Computed values

Calculations on baddeleyite-type tantalum oxide nitride with r2SCAN+rVV10 yield a unit-cell volume (Z = 4) of 127.2 Å³ and a volume per atom of 10.60 Å³.
With HSE06, we obtain for Sr2NiF6 in P-3m1 a unit-cell volume (9 atoms) of 115.4 Å³.